Computed values

Task: estimate the r²SCAN result for zinc-blende MgTe.
Answer: 1D RMS atomic displacement (Mg, 0 K) 6.3 pm, 1D RMS atomic displacement (Mg, 300 K) 14.6 pm, 1D RMS atomic displacement (Te, 0 K) 4.5 pm and 1D RMS atomic displacement (Te, 300 K) 13.5 pm